[r2SCAN] tetragonal RhIrPt (P4/nmm, no. 129): ħω_p = 7.87 eV, √⟨v_F²⟩ = 5.42 ×10⁵ m/s, ρλ = 4.64 ×10⁻¹⁶ Ω m², minimum plasma frequency = 6.95 eV, largest intraband plasma frequency = 8.29 eV, resistivity scaling figure of merit ρλ for the best axis = 4.16 ×10⁻¹⁶ Ω m²
[r2SCAN] orthorhombic ZrMoN2 (Pnma, no. 62): ħω_p = 2.79 eV, √⟨v_F²⟩ = 3.34 ×10⁵ m/s, ρλ = 23.6 ×10⁻¹⁶ Ω m², minimum plasma frequency = 2.51 eV, largest intraband plasma frequency = 3.18 eV, resistivity scaling figure of merit ρλ for the best axis = 19.9 ×10⁻¹⁶ Ω m²